First-principles data

formula; space group; system; functional; cubic forces at classical thermal displacements percent of harmonic; four phonon percent of heat carrying phonons scattering; tunnelling percent of conductivity
half-Heusler HfRhBi; -; T = 300 K; r²SCAN; 14; 4; 0.00
CuPdP2O7; C2/c; T = 300 K; r²SCAN; 13; 22; 6
zincblende AlAs; F-43m; T = 300 K; r²SCAN; 16; 18; 0.00
Gd11Y5O24; C2; T = 300 K; r²SCAN; 15; 2; 6
baddeleyite-type NbON; P21/c; at 600 K; r²SCAN; 16; 5; 8
Ba5Pt2O9; P321; T = 300 K; r²SCAN; 17; 6; 22
TaAs; I41md; at 600 K; r²SCAN; 18; 4; 1
parascandolaite (KMgF3); -; T = 300 K; r²SCAN; 17; 22; 6